DFT results

- Ba2SnF8 (C2/m): r²SCAN density 4.481 g/cm³, mean distance to the nearest neighbour 2.188 Å, lattice constant a 10.74 Å, lattice constant b 8.048 Å, lattice constant c 4.951 Å, β of the conventional cell 109.1 °
- AgCu3Hf2P4 (Cm): r²SCAN density 8.089 g/cm³, mean distance to the nearest neighbour 2.390 Å, lattice constant a 14.20 Å, lattice constant b 3.830 Å, lattice constant c 6.650 Å, β of the conventional cell 117.8 °
- Ag9SrZn2 (I4_1/amd): GGA-PBEsol density 8.96 g/cm³, energy above competing phases 10 meV/atom, states at Fermi level 0.29 per eV per atom
- BNO4 (P2_12_12_1): r2SCAN+rVV10 density 2.03 g/cm³, cohesive energy 4.90 eV/atom
- Mg4MnO5 (P2/c): r2SCAN+U density 4.00 g/cm³
- Ca3Sb4Y2 (I4/mmm): r²SCAN density 4.24 g/cm³, energy above competing phases 226 meV/atom, cohesive energy 3.83 eV/atom, states at Fermi level 0.34 per eV per atom
- BaLiMgNaP2 (Pmc2_1): r²SCAN density 3.08 g/cm³, energy above competing phases 19 meV/atom, cohesive energy 3.13 eV/atom
- Ba2HfRuSiO3 (P4/nmm): r²SCAN density 7.29 g/cm³, energy above competing phases 100 meV/atom, cohesive energy 6.16 eV/atom, states at Fermi level 0.22 per eV per atom
- Ag2ScInBr6 (R3): r²SCAN density 4.739 g/cm³, mean distance to the nearest neighbour 2.756 Å, lattice constant a 7.198 Å, lattice constant c 20.02 Å, mean distance from the Ag site to its 6 nearest neighbours 2.901 Å
- O6PbRe2 (R-3m), spin polarisation off: r²SCAN density 9.53 g/cm³, cohesive energy 5.51 eV/atom, states at Fermi level 0.507 per eV per atom
- Rb6Fe6SnSi17O48 (P1): r2SCAN+U density 3.07 g/cm³, energy above competing phases 25 meV/atom
- beta-tellurium trioxide: r²SCAN density 6.32 g/cm³, energy above competing phases -52 meV/atom, cohesive energy 3.63 eV/atom [measured: density = 5.07 g/cm³]
- AuO6Y3 (C2/m): r²SCAN density 6.48 g/cm³, energy above competing phases 13 meV/atom, cohesive energy 6.27 eV/atom
- Ca3NbO6 (R-3): r²SCAN density 3.58 g/cm³, energy above competing phases 99 meV/atom, cohesive energy 5.95 eV/atom, states at Fermi level 0.75 per eV per atom
- Mg19GeSe6S14 (I4/m): r2SCAN+rVV10 density 3.28 g/cm³, energy above competing phases 26 meV/atom, cohesive energy 3.99 eV/atom
- AlAsGeO6 (Pc): r2SCAN+rVV10 density 5.63 g/cm³, energy above competing phases 57 meV/atom, cohesive energy 5.18 eV/atom
- Sb6Sn5 (R-3m): r²SCAN density 6.85 g/cm³, energy above competing phases 69 meV/atom, cohesive energy 2.82 eV/atom, states at Fermi level 0.43 per eV per atom
- melt-quenched amorphous CoZrMoSi (atomic ratio Co:Zr:Mo:Si = 60:12:8:20): r²SCAN (remark: a learned potential made the glass) density 7.806 g/cm³, formation energy -0.167 eV/atom
- Nb5Si4 (P41212): r²SCAN density 6.74 g/cm³, energy above competing phases 44 meV/atom, cohesive energy 6.29 eV/atom, states at Fermi level 0.58 per eV per atom
- C2NdPa (R-3m): HSE06 density 9.46 g/cm³, energy above competing phases 28 meV/atom
- MnP4Ru (P2/m): r²SCAN density 5.541 g/cm³, mean distance to the nearest neighbour 2.273 Å, lattice constant a 5.072 Å, lattice constant b 2.828 Å, lattice constant c 5.848 Å, β of the conventional cell 90.46 °
- Ca3Li2P4Zn2 (C2/m): r2SCAN+rVV10 density 2.99 g/cm³, energy above competing phases 62 meV/atom, cohesive energy 3.47 eV/atom
- glassy Ti–Al–Hf–O (12.4 at.% Ti, 12 at.% Al, 11 at.% Hf and 64.7 at.% O): r2SCAN+rVV10 (remark: a learned potential made the glass) density 5.678 g/cm³, Young's modulus 142.817 GPa, mean coordination of the cations 5.571, mean bond length 1.970 Å, formation energy -3.402 eV/atom
- Al5InMn3 (P4/nmm): r²SCAN density 4.90 g/cm³, energy above competing phases 81 meV/atom, cohesive energy 3.51 eV/atom, states at Fermi level 0.40 per eV per atom